{"formula": "tetragonal Mn₂IrCo₂PdGa₂", "sg": "P4̄m2", "xc": "BEEF-vdW", "remark": "another spin order may be lower", "total spin moment [μB per formula unit]": 9.12}